Computed values

According to PBEsol, lithium indate (R3̄m, No. 166) (+1.5% uniaxial strain along [0001]) has a computed minimum direct band gap of 2.441 eV.
According to PBEsol, B2AsN (P-4m2) has an elastic tensor component C44 of 202.3 GPa, a ν_H of 0.166, a Vickers hardness H_V from an empirical formula of 26.78 GPa, a polycrystalline longitudinal sound velocity of 9.531 km/s, an isotropic aggregate V_S of 6.033 km/s and a Debye temperature (elastic) of 935.6 K.
At the PBEsol level, TiGe (P6₃/mmc, No. 194) shows a formation energy per atom of -0.16 eV per atom.
At the PET-OMat-S (machine-learned potential) level, hafnium germanate (Cmmm, No. 65) shows a lowest q = 0 optical phonon frequency ν_opt (minus sign if imaginary) of 113.9 cm^-1.
According to PBEsol, SnSiO4 (Cmmm) (+1.5% biaxial strain in the (001) plane, other dimensions held) has a static ε_r of 13.7.
According to PBEsol, rock-salt columbium carbide (-1.6% biaxial strain in the (001) plane) has a computed band gap E_g of 0.00 eV. Experimentally, unstrained NbC (NaCl type, Fm-3m) has a band gap of 0 eV (a metal, no gap).
At the Stillinger-Weber (force field) level, Cd2STe (P-4m2) (-0.75% biaxial strain in the (001) plane) shows a strain energy E_s of 0.748 meV/atom and a direction-averaged in-plane stress σ_ip (positive for tension) of -0.551 GPa.
According to PBEsol, Ge5C3 (P-43m) has a formation energy per atom of 0.59 eV per atom.
According to PBEsol, NiAs-type SnCu (P63/mmc) has a (ρλ)_ab of 8.509 10⁻¹⁶ Ω m² and a ρ × λ parallel to the c axis of 10.03 10⁻¹⁶ Ω m².
According to r2SCAN, Sn₂O₃F₂ (C2/m, No. 12) has a net spin moment of 0.00 μB per atom.
At the PBEsol level, GaBSb₂ (P4̄m2, No. 115) shows a cell volume per atom of 22.9 A^3/atom.
At the r2SCAN level, Rb₂BaOs₂O₇ (I4/mmm, No. 139) shows a maximum atomic magnetic moment μ_max of 1.00 μB, a J_s of 0.00 T and an energy gain of the FM state over the most stable alternative spin configuration of -215 meV per magnetic atom.
At the r2SCAN level, Ba₂GaTaO₆ (Fm3̄m, No. 225) shows an electron density-of-states effective mass of 6.27 m0, an electron effective mass in the lightest direction of 1.59 m0, a largest principal value of the conduction-band effective mass tensor of 1.59 m0, a splitting between the lowest and next conduction bands at the conduction band minimum of 0.00 eV, a density of states effective mass of holes m_dh of 6.87 m0 and a m_h* along the lightest direction of 2.03 m0.
According to r2SCAN, TlYb2AsTe4 (Cmm2) has a formation energy per atom of -0.97 eV per atom.
At the HSE06 level, AgYTe₂ (P4̄2₁m, No. 113) shows a computed E_g (direct) of 1.51 eV.
According to r2SCAN, Nb₃V₂Si₃ (Cmcm, No. 63) (no spin) has a mass density of 6.57 g cm⁻³, a cohesive energy (E_coh) of 6.01 eV per atom and a DOS at E_F of 0.696 per eV per atom.
According to r2SCAN, RbCuF₄ (I4/mcm, No. 140) (no spin) has a formation energy per atom of -2.14 eV per atom.
At the r2SCAN level, Y4Rh7Ge6 (C2/m) shows a computed band gap E_g of 0.00 eV.
According to PBEsol, ScAlN2 (R3m) (-0.5% uniaxial strain along [1-100]) has a polycrystalline longitudinal sound velocity of 8.471 km/s, an isotropic aggregate V_S of 4.068 km/s and a Debye temperature (elastic) of 589.9 K.
According to PBEsol with the coupling to phonons, CaPdN (P4₂/mmc, No. 131) has an electronic specific heat coefficient γ of 3.22 mJ/(mol K²).
According to PBEsol, stannous chlorofluoride (P4/nmm, No. 129) has a mass density of 5.04 g cm⁻³.
At the PET-OMAD-S (machine-learned potential) level, TaV (Pm3̄m, No. 221) shows a cell volume per atom of 15.3 A^3/atom.
At the PET-OMAD-S+D3(BJ) (machine-learned potential) level, a nanosheet of cadmium dichloride (P4̄m2, No. 115) (4 layers) shows a cleavage energy E_cl of 0.25 J m-2.
At the SCAN level, hafnium(IV) carbide (Fm3̄m, No. 225) (on the lattice of TaC) shows a N(E) within ~0.2 eV of E_F of 0.122 states/eV per atom.